First-principles data

Q: What does DFT-r2SCAN give for cubic Sr3MgO (Pm-3m, cubic)?
A: The cell volume (Z = 1) is 149.8 Å³ and the volume per atom is 29.97 Å³.

Task: estimate the DFT-PBEsol result for cubic Cs3TeF (Pm-3m, cubic).
Answer: cell volume (Z = 1) 189.7 Å³

Task: estimate the DFT-HSE06 result for trigonal HfMoTiN3 (P-3m1, trigonal).
Answer: cell volume V 123.1 Å³, number of formula units Z 2 and volume per atom 10.26 Å³

Task: estimate the DFT-r2SCAN result for orthorhombic Rh2Ge (Pnma, orthorhombic).
Answer: volume of the conventional unit cell 166.9 Å³ and number of atoms in the cell 12

Q: What does r2SCAN+U give for Sr4Fe4O11 (I4/mmm)?
A: The volume of the conventional unit cell (38 atoms) is 467.8 Å³.

Task: estimate the PET-MAD-S 1.6 (machine-learned potential) result for cubic PbS2 (Pa-3, cubic).
Answer: volume of the unit cell (12 atoms) 331.3 Å³

Q: What does DFT-PBE give for cubic CsI (Fm-3m, cubic)?
A: The unit cell volume (8 atoms) is 484.8 Å³.

Q: What does rev-vdW-DF2 give for rhombohedral TiZr2Se6 (R-3, rhombohedral)?
A: The conventional cell volume (hexagonal axes) is 645.7 Å³, the number of formula units Z is 3 and the volume per atom is 23.91 Å³.

Task: estimate the r2SCAN+D3(BJ) result for Ba3SrTa2O9 (P63/m).
Answer: cell volume V 490.0 Å³, number of atoms in the cell 30 and volume per atom 16.33 Å³

Q: What does optB88-vdW give for AuCu3-type ScIn3 (Pm-3m, cubic)?
A: The conventional cell volume (4 atoms) is 93.96 Å³.

Q: What does PBEsol, at 300 K with vibrations, on the crystal relaxed again in that give for tetragonal LaAgSb2 (P4/nmm, tetragonal)?
A: The cell volume V (8 atoms) is 206.9 Å³.

Task: estimate the PET-OMat-S (machine-learned potential) result for LiAlSi (F-43m).
Answer: unit cell volume (Z = 4) 209.2 Å³

Q: What does DFT (LDA) give for tetragonal ordered K0.5Cs0.5AlSi (P4mm, tetragonal)?
A: The unit cell volume (6 atoms) is 154.2 Å³.

Q: What does DFT-r2SCAN give for trigonal Sn6O (P-31m, trigonal)?
A: The cell volume V (Z = 1) is 170.1 Å³.

Task: estimate the DFT-r2SCAN result for orthorhombic TiPTe (Immm, orthorhombic).
Answer: unit-cell volume 242.9 Å³ and number of formula units Z 4

Task: estimate the r2SCAN+U result for double perovskite Sr2NiMoO6 (I4/m, tetragonal).
Answer: unit cell volume (Z = 2) 244.0 Å³

Q: What does vdW-DF2 give for K2PdF6 (P-3m1)?
A: The unit-cell volume (Z = 1) is 139.3 Å³.

Q: What does WC give for cubic YNi (Pm-3m, cubic)?
A: The volume of the conventional unit cell is 37.04 Å³, the number of atoms in the cell is 2 and the volume per atom is 18.52 Å³.

Q: What does rVV10 give for Co3Al2Si3O12 (Ia-3d)?
A: The volume of the unit cell (Z = 8) is 1554 Å³.

Q: What does GFN1-xTB (tight binding) give for orthorhombic ordered AlP0.75As0.25 (Amm2, orthorhombic)?
A: The conventional cell volume is 342.7 Å³ and the number of atoms in the cell is 16.

Q: What does rVV10 give for Ca2CdI2Br4 (C2/m)?
A: The conventional cell volume (Z = 2) is 612.4 Å³.

Q: What does DFT-PBEsol give for hexagonal ordered Na0.5Li0.5S (P63/mmc, hexagonal)?
A: The volume of the unit cell is 153.1 Å³ and the number of atoms in the cell is 8.

Q: What does DFT-r2SCAN give for monoclinic ScInAl2O6 (Cm, monoclinic)?
A: The volume of the unit cell (Z = 2) is 212.6 Å³ and the volume per atom is 10.63 Å³.

Task: estimate the DFT-r2SCAN result for trigonal BaVBiO6 (P312, trigonal).
Answer: volume of the conventional unit cell (Z = 1) 140.9 Å³